DFT results

r²SCAN run on HfTe [I4_1md], under +6.75% shear between [110] and [001] finished: frequency of the lowest Γ-point optical mode (negative values denote imaginary frequencies) = 92.57 cm^-1
r²SCAN+U run on MgCoP2O7 [P-1] finished: d_NN(P–O) = 1.50 Å, d_NN(Co–O) = 2.00 Å, d_NN(Mg–O) = 2.03 Å
r²SCAN+rVV10 run on ReP3 [Pnma] finished: V/N = 15.4 Å³ per atom
r²SCAN+rVV10 run on a-SiAlOxNy (Si:Al = 76:24, O:N = 84:16) (remark: a learned potential made the glass) finished: harmonic lattice specific heat C_V at 500 K = 0.977 J/(g K), harmonic lattice specific heat C_V at 600 K = 1.04 J/(g K)
rMS-RPBEl run on Ca2Au [Cmce], [100] axis strained uniaxially by -0.5% finished: V/N = 36.1 Å³ per atom
r²SCAN+rVV10 run on titanium monoboride [I4_1/amd] finished: DOS within ~0.2 eV of E_F = 0.470 states/eV per atom
r²SCAN run on Fe4Ir2AlSi [P-4m2] finished: D(E_F) = 0.52 per eV per atom
r²SCAN run on Sc2(HPO3)3 [P6_3/m] finished: second-order elastic constant C11 = 22.2 GPa, second-order elastic constant C12 = 11.0 GPa, second-order elastic constant C13 = 9.6 GPa, second-order elastic constant C33 = 105 GPa, second-order elastic constant C44 = 23.2 GPa